First-principles data

Crystal	Space group	Theory	Shortfall of the RPA's cohesive energy [eV per atom]
ordered MgTe0.25Se0.75	I-42m	derived from diffusion Monte Carlo on cohesion (with LDA's fixed nodes) and from the RPA on formation and cohesion (on r²SCAN's orbitals)	0.19
LiHC2O2	P2_1/c	derived from diffusion Monte Carlo on cohesion (with LDA's fixed nodes) and from the RPA on formation and cohesion (on r²SCAN's orbitals)	0.34